Formula & Space group & Functional & ΔH_f [eV per atom] & experiment \\
\hline
orthorhombic ordered Cd0.5Hg0.5S0.75Se0.25 & Pmm2, no. 25 & PBEsol & -0.41 & - \\
Na2CeAg2S4 & C2/m & r2SCAN & -1.21 & - \\
monoclinic C14H9BrO3S & P21, no. 4 & r²SCAN+rVV10 & -0.10 & - \\
monoclinic CaGa2Ge2O8 & C2/c, no. 15 & r2SCAN & -2.16 & - \\
rhombohedral Ti7SiO16 & R32, no. 155 & r²SCANh & -3.14 & - \\
orthorhombic FeNbTe5 & Cmcm, no. 63 & r²SCAN+rVV10 & -0.27 & - \\
rhombohedral Cs3Sc3TiS8 & R-3m, no. 166 & r²SCAN+rVV10 & -1.92 & - \\
MnP-type rhodium silicide & - & r2SCAN & -0.84 & RhSi (P213): formation enthalpy -122.17 kJ/mol \\